compound	space group	theory	result
Fe6Ga6Hf	Immm	DFT-r2SCAN	unit cell volume (26 atoms) 359.6 Å³
C4WZr4	I4/m	MS1	cell volume (18 atoms) 245.4 Å³; volume per atom 13.63 Å³
chalcopyrite As2MnSn	-	HSE06+D3	cell volume V (16 atoms) 409.9 Å³
Cl6CuScTl	C2	r²SCAN+rVV10	unit cell volume 485.6 Å³; number of formula units Z 2; volume per atom 26.98 Å³
AgCd2GaS4	I-42m	DFT-r2SCAN	unit cell volume (Z = 2) 374.9 Å³
Co4Ge4NbW3	Pm	r²SCAN+rVV10	cell volume (12 atoms) 158.7 Å³
Cs2PdSe8	I4_1/acd	RPBE	cell volume (Z = 8) 3667 Å³
Co6MoTi	P-6m2	DFT-PBEsol	unit cell volume 88.57 Å³; number of formula units Z 1; volume per atom 11.07 Å³